Calculated properties

selenium monosulfide in C2; r2SCAN and r2SCAN+rVV10 (remark: signs depend on the cell's orientation); electrons' part of the Pockels coefficient (r63): -3.13 pm/V; electrons' part of the Pockels coefficient (r22): -1.72 pm/V; electrons' part of the Pockels coefficient (r52): -1.88 pm/V; electrons' part of the Pockels coefficient (r41): -2.23 pm/V; electrons' part of the Pockels coefficient (r12): 0.68 pm/V; electrons' part of the Pockels coefficient (r43): -0.37 pm/V
tetrafluoromethane phase II, at 8 GPa; r2SCAN0; calculated smallest direct gap: 14.44 eV
rock-salt zirconium mononitride, interstitial boron diffusion; r²SCAN; migration barrier (in all three dimensions): 2.66 eV
manganese indium tantalum oxide (Mn2InTaO6) in R3; r2SCAN+U; mean on site force constant (Mn): 136 N/m; mean on site force constant (In): 263 N/m; mean on site force constant (Ta): 463 N/m; mean on site force constant (O): 193 N/m
calcium gallium silicide (Ca6GaSi2) in Immm; r²SCAN; states at the Fermi level per eV per atom of its element (Ca 3d): 0.42; states at the Fermi level per eV per atom of its element (Ga 4s): 0.011; states at the Fermi level per eV per atom of its element (Ga 4p): 0.85; states at the Fermi level per eV per atom of its element (Si 3p): 0.37
Ca2LaSe3 in P-3m1, neutral La-on-Ca antisite, 24-atom cell; r²SCAN; density of states within about 0.4 eV of the Fermi level: 0.294 states/eV per atom
HgZn6S6Se in R3m; PET-OMat-S (machine-learned potential); bulk modulus: 63 GPa
silver chromium tin chloride (AgCrSnCl6) in P312; HSE06; calculated least direct gap: 2.35 eV; calculated band gap with spin-orbit coupling: 2.04 eV
CaPtGa2Al in Imm2; r²SCAN; resistivity times mean free path along worst axis: 13.4 ×10⁻¹⁶ Ω m²
mercury beryllium oxide (HgBeO2) in I-42d, (110)-oriented surface; HSE06, as a correction to r2SCAN+rVV10; surface ionisation energy by HSE06: 6.66 eV; surface electron affinity by HSE06: 5.30 eV
Sb4Te3 in R-3m, holes; HSE06+SOC; Seebeck coefficient at 300 K (doping 1e+18 per cm³): 61 μV/K; Seebeck coefficient at 300 K (doping 1e+19 per cm³): 60 μV/K; Seebeck coefficient at 300 K (doping 1e+20 per cm³): 40 μV/K
corundum-type gallia, oxygen vacancy defect (v_O); r2SCAN with HSE06 band edges (remark: further charges may be stable); transition level above valence band (+2/0): 3.17 eV; transition level below conduction band (+2/0): 1.46 eV
perovskite RhBiO3; r²SCAN; nearest neighbours (Rh–O): 2.05 Å; nearest neighbours (Bi–O): 2.22 Å
rock-salt yttrium mononitride; HSE06; calculated band gap: 1.09 eV [experimental value: band gap = 1.5 eV]
1L WSSe (S side down) contacted by dicalcium nitride; r2SCAN+rVV10; unrelaxed work of separation: 1.66 J/m²; spacing: 2.55 Å; work function of the contact: 3.57 eV; change of vacuum level on adding the sheet: 0.401 eV
C20H18Fe3N4O18 in P-1; r2SCAN+rVV10; elastic constant (C11): 76.3 GPa; elastic constant (C12): 12.0 GPa; elastic constant (C13): 18.6 GPa; elastic constant (C22): 86.6 GPa; elastic constant (C23): 34.6 GPa; elastic constant (C33): 133 GPa
Ti2MnIr2AuGa2 in Pmm2; r²SCAN; nearest neighbours (Ti–Ir): 2.58 Å; nearest neighbours (Ir–Ga): 2.63 Å; nearest neighbours (Mn–Ga): 2.64 Å; nearest neighbours (Ti–Mn): 2.64 Å; nearest neighbours (Au–Ga): 2.72 Å
ErHCl in R-3m; r2SCAN+rVV10; daylight through a 10 nm film: 49 %; width of hyperbolic range: 0.23 eV; mean interband ε2 from 800 to 2500 nm: 4.6
CaCu3Ga2Sb2O12 in Pn-3; r²SCAN; net magnetic moment: 0.15 μB per atom
lithium magnesium osmium oxide (Li3Mg2OsO6) in C2/m; r²SCAN; mean spins with what they induce (Os): 3 μB
Ti-Zn-Al compound Ti4ZnAl5 in P4/m; r²SCAN; field gradient Vzz (Ti): -2.95 ×10²¹ V/m²; field gradient's asymmetry (Ti): 0.78; quadrupole coupling size (Ti): 17.6 MHz; highest NQR line (Ti): 3.52 MHz; field gradient Vzz (Zn): 3.11 ×10²¹ V/m²; field gradient's asymmetry (Zn): 0.00
Nb-Fe-Ga compound Nb6FeGa2 in P-62m; r²SCAN; plasma frequency: 3.53 eV; rms Fermi velocity: 3.63 ×10⁵ m/s; resistivity times mean free path: 15.3 ×10⁻¹⁶ Ω m²; lowest plasma frequency: 2.34 eV; highest plasma frequency: 5.14 eV; resistivity times mean free path along best axis: 7.47 ×10⁻¹⁶ Ω m²
Ba2SrMoO6 in P21/c; r2SCANh; formation energy: -2.85 eV per atom
francium titanium bromide (FrTiBr3) in C2/m; r2SCAN+U+rVV10; electron density of states mass: 15 m_e; effective density of conduction states at 300 K: 1.4e+21 per cm³; distance to the next conduction band of its spin: 0.01 eV; hole mass: 16 m_e; hole density of states mass: 11 m_e; effective density of valence states at 300 K: 8.9e+20 per cm³